Simulation summary

formula & symmetry & system & theory & remark & energy of substitution [eV] \\
\hline
GaInS$_{3}$ & #169 & Ge$_{\mathrm{Ga}}$ defect, site fraction 1/6 & LDA & doubtful: it includes the strain energy of another functional's geometry & 1.90 \\